Simulation summary

## TaNbW2 in P2/m
PBE results
cell volume V: 67.92 Å³
number of formula units Z: 1

## I1 Sb1 Se1 in No. 186
MACE-MPA-0+D3(BJ) (machine-learned potential) results
cell volume V (6 atoms): 194.0 Å³